Simulation summary

Compound & Space group & Theory & ε′(633 nm) & Absorptive part ε$_2$ of the complex permittivity for 633 nm light \\
\hline
BiRh$_4$Sb$_{12}$ & Im$\bar{3}$ & r²SCAN & 14 & 25 \\
Rh$_2$RuNi$_2$ & P$\bar{3}$m1 & r²SCAN & -31 & 32 \\
InGeTe$_3$ & P2$_1$/m & r²SCAN+rVV10 & 10 & 15 \\
BiInNi$_6$ & P4/mmm & r²SCAN & -13 & 19 \\
Cu$_3$Mg$_3$Y & P6$_3$/m & r²SCAN & -16 & 17 \\
Al$_2$AgTi & P4/mmm & r²SCAN & 5.9 & 16 \\
Ga$_2$AuIr$_2$ & P4/mbm & r²SCAN & -4.9 & 20 \\
ZrHfAs$_2$Te$_2$ & Imm2 & r²SCAN & 8.7 & 12 \\
GaRhMn & P6$_3$/mmc & r²SCAN & -4.4 & 16 \\
Ba3ScZn4 & P4/mmm & r²SCAN & -4.3 & 11 \\
MgZn11Ga & C2/m & r²SCAN & -37 & 31 \\
MgGa12Al6 & R-3 & r²SCAN & -61 & 18 \\
Mg2IrGe2 & P4/mbm & r²SCAN & 11 & 14 \\
NiLaSb & I4$_1$md & r²SCAN & 3.3 & 13 \\
Al$_2$CoSc & Cmcm & r²SCAN & 1.4 & 20 \\
LaMgIrZn2 & Imm2 & r²SCAN & -7.5 & 16 \\